Computed values

Crystal  Space group  Method  Result
AgGe<sub>2</sub>TeSe<sub>2</sub>  Cmc2<sub>1</sub>, #36  r2SCAN+rVV10  ħω_p (intraband, unscreened) 1.92 eV; lowest principal unscreened plasma frequency 0.84 eV; lowest plasmon energy ħω_pl 15.97 eV; α<sub>s</sub> (opaque sample) 67 %; T<sub>vis</sub> of a 10 nm film 58 %; width of the hyperbolic frequency range 0.00 eV
TaPtS<sub>5</sub>  Cmcm, #63  r2SCAN+rVV10  ħω_p (intraband, unscreened) 2.44 eV; lowest principal unscreened plasma frequency 0.50 eV; lowest plasmon energy ħω_pl 10.00 eV; α<sub>s</sub> (opaque sample) 60 %; T<sub>vis</sub> of a 10 nm film 40 %; width of the hyperbolic frequency range 0.16 eV
SrZnGa<sub>3</sub>  I4mm, #107  r²SCAN  ħω_p (intraband, unscreened) 5.74 eV; lowest principal unscreened plasma frequency 4.18 eV; lowest plasmon energy ħω_pl 12.77 eV; localized surface plasmon resonance quality factor −ε<sub>1</sub>/ε<sub>2</sub> at 633 nm 0.19; α<sub>s</sub> (opaque sample) 38 %; T<sub>vis</sub> of a 10 nm film 21 %
Y<sub>4</sub>PtPTe<sub>2</sub>  P2/m, #10  r2SCAN+rVV10  ħω_p (intraband, unscreened) 2.68 eV; lowest principal unscreened plasma frequency 2.26 eV; lowest plasmon energy ħω_pl 15.12 eV; α<sub>s</sub> (opaque sample) 62 %; T<sub>vis</sub> of a 10 nm film 60 %; width of the hyperbolic frequency range 0.00 eV
Zr<sub>2</sub>NiZn  P4/mmm, #123  r²SCAN  ħω_p (intraband, unscreened) 3.09 eV; lowest principal unscreened plasma frequency 2.22 eV; lowest plasmon energy ħω_pl 14.77 eV; α<sub>s</sub> (opaque sample) 44 %; T<sub>vis</sub> of a 10 nm film 26 %; width of the hyperbolic frequency range 0.00 eV
Mg<sub>2</sub>Cu<sub>9</sub>In  R-3m, #166  r²SCAN  ħω_p (intraband, unscreened) 6.84 eV; lowest principal unscreened plasma frequency 6.69 eV; lowest plasmon energy ħω_pl 10.94 eV; localized surface plasmon resonance quality factor −ε<sub>1</sub>/ε<sub>2</sub> at 633 nm 1.7; α<sub>s</sub> (opaque sample) 19 %; T<sub>vis</sub> of a 10 nm film 38 %
La<sub>3</sub>Mg<sub>2</sub>Pd<sub>2</sub>Si<sub>4</sub>  Immm, #71  r²SCAN  ħω_p (intraband, unscreened) 2.47 eV; lowest principal unscreened plasma frequency 1.92 eV; lowest plasmon energy ħω_pl 13.42 eV; α<sub>s</sub> (opaque sample) 49 %; T<sub>vis</sub> of a 10 nm film 25 %; width of the hyperbolic frequency range 0.00 eV
VMnB<sub>4</sub>  I-4m2, #119  r²SCAN  ħω_p (intraband, unscreened) 2.72 eV; α<sub>s</sub> (opaque sample) 44 %; T<sub>vis</sub> of a 10 nm film 22 %; absorptive part ε<sub>2</sub> of the interband dielectric function averaged from 800 to 2500 nm 41
Sc<sub>5</sub>Mg<sub>4</sub>Ti  P4/mmm, #123  r²SCAN  ħω_p (intraband, unscreened) 3.10 eV; lowest principal unscreened plasma frequency 1.45 eV; lowest plasmon energy ħω_pl 4.33 eV; above-plasmon transparency window width 0.00 eV; localized surface plasmon resonance quality factor −ε<sub>1</sub>/ε<sub>2</sub> at 633 nm 0.38; α<sub>s</sub> (opaque sample) 40 %
MnFeAlSi  Pmmm, #47  r²SCAN  ħω_p (intraband, unscreened) 3.32 eV; lowest principal unscreened plasma frequency 3.06 eV; lowest plasmon energy ħω_pl 19.16 eV; α<sub>s</sub> (opaque sample) 46 %; T<sub>vis</sub> of a 10 nm film 21 %; width of the hyperbolic frequency range 0.00 eV
Pd8SnGe2  C2/m  r²SCAN  ħω_p (intraband, unscreened) 4.95 eV; lowest principal unscreened plasma frequency 4.08 eV; localized surface plasmon resonance quality factor −ε<sub>1</sub>/ε<sub>2</sub> at 633 nm 0.34; α<sub>s</sub> (opaque sample) 37 %; T<sub>vis</sub> of a 10 nm film 28 %; width of the hyperbolic frequency range 0.00 eV
In3Te  Imm2  r2SCAN+rVV10  ħω_p (intraband, unscreened) 5.30 eV; lowest principal unscreened plasma frequency 4.40 eV; lowest plasmon energy ħω_pl 12.24 eV; α<sub>s</sub> (opaque sample) 35 %; T<sub>vis</sub> of a 10 nm film 11 %; width of the hyperbolic frequency range 0.00 eV
Ca<sub>2</sub>CoAgN  P4/mmm, #123  r²SCAN  ħω_p (intraband, unscreened) 3.44 eV; lowest principal unscreened plasma frequency 3.27 eV; lowest plasmon energy ħω_pl 8.45 eV; α<sub>s</sub> (opaque sample) 51 %; T<sub>vis</sub> of a 10 nm film 39 %; width of the hyperbolic frequency range 0.00 eV
NbVMo  Imma  r²SCAN  ħω_p (intraband, unscreened) 4.33 eV; lowest principal unscreened plasma frequency 4.09 eV; lowest plasmon energy ħω_pl 10.29 eV; α<sub>s</sub> (opaque sample) 38 %; T<sub>vis</sub> of a 10 nm film 11 %; width of the hyperbolic frequency range 0.00 eV
Hf<sub>2</sub>Pd<sub>2</sub>In  P4/mbm, #127  r²SCAN  ħω_p (intraband, unscreened) 3.95 eV; lowest principal unscreened plasma frequency 2.53 eV; lowest plasmon energy ħω_pl 13.66 eV; α<sub>s</sub> (opaque sample) 43 %; T<sub>vis</sub> of a 10 nm film 22 %; width of the hyperbolic frequency range 0.00 eV
V6RhAu  Pm-3  r²SCAN  ħω_p (intraband, unscreened) 2.53 eV; lowest plasmon energy ħω_pl 11.51 eV; localized surface plasmon resonance quality factor −ε<sub>1</sub>/ε<sub>2</sub> at 633 nm 0.25; α<sub>s</sub> (opaque sample) 33 %; T<sub>vis</sub> of a 10 nm film 13 %; absorptive part ε<sub>2</sub> of the interband dielectric function averaged from 800 to 2500 nm 66
Ba<sub>2</sub>MgZn<sub>3</sub>Sn<sub>4</sub>  P-4m2, #115  r²SCAN  ħω_p (intraband, unscreened) 4.30 eV; lowest principal unscreened plasma frequency 1.22 eV; lowest plasmon energy ħω_pl 11.34 eV; α<sub>s</sub> (opaque sample) 45 %; T<sub>vis</sub> of a 10 nm film 19 %; width of the hyperbolic frequency range 0.26 eV
Y<sub>2</sub>Ni<sub>2</sub>Ga  Cmmm, #65  r²SCAN  ħω_p (intraband, unscreened) 4.50 eV; lowest principal unscreened plasma frequency 3.03 eV; lowest plasmon energy ħω_pl 13.78 eV; localized surface plasmon resonance quality factor −ε<sub>1</sub>/ε<sub>2</sub> at 633 nm 0.32; α<sub>s</sub> (opaque sample) 39 %; T<sub>vis</sub> of a 10 nm film 28 %
TbZn<sub>12</sub>  I4/mmm, #139  r²SCAN  ħω_p (intraband, unscreened) 5.89 eV; lowest principal unscreened plasma frequency 5.11 eV; lowest plasmon energy ħω_pl 12.37 eV; α<sub>s</sub> (opaque sample) 32 %; T<sub>vis</sub> of a 10 nm film 10 %; width of the hyperbolic frequency range 0.00 eV
SrRuRhAs<sub>2</sub>  I-4m2, #119  r²SCAN  ħω_p (intraband, unscreened) 3.44 eV; lowest principal unscreened plasma frequency 2.54 eV; lowest plasmon energy ħω_pl 15.70 eV; α<sub>s</sub> (opaque sample) 53 %; T<sub>vis</sub> of a 10 nm film 30 %; width of the hyperbolic frequency range 0.00 eV
Cu4AuAl  C2/m  r²SCAN  ħω_p (intraband, unscreened) 8.16 eV; lowest principal unscreened plasma frequency 7.93 eV; lowest plasmon energy ħω_pl 11.58 eV; localized surface plasmon resonance quality factor −ε<sub>1</sub>/ε<sub>2</sub> at 633 nm 2.1; α<sub>s</sub> (opaque sample) 22 %; T<sub>vis</sub> of a 10 nm film 44 %
BaIr4Ge6  Fmm2  r²SCAN  ħω_p (intraband, unscreened) 2.08 eV; lowest principal unscreened plasma frequency 0.72 eV; lowest plasmon energy ħω_pl 17.25 eV; α<sub>s</sub> (opaque sample) 54 %; T<sub>vis</sub> of a 10 nm film 22 %; width of the hyperbolic frequency range 0.00 eV
YAsS  I4/mmm, #139  r²SCAN  ħω_p (intraband, unscreened) 5.69 eV; lowest principal unscreened plasma frequency 0.29 eV; lowest plasmon energy ħω_pl 18.01 eV; localized surface plasmon resonance quality factor −ε<sub>1</sub>/ε<sub>2</sub> at 633 nm 0.46; α<sub>s</sub> (opaque sample) 45 %
AgAu6Sn  Amm2  r²SCAN  ħω_p (intraband, unscreened) 6.88 eV; lowest principal unscreened plasma frequency 6.64 eV; localized surface plasmon resonance quality factor −ε<sub>1</sub>/ε<sub>2</sub> at 633 nm 1.6; α<sub>s</sub> (opaque sample) 23 %; T<sub>vis</sub> of a 10 nm film 37 %; width of the hyperbolic frequency range 0.00 eV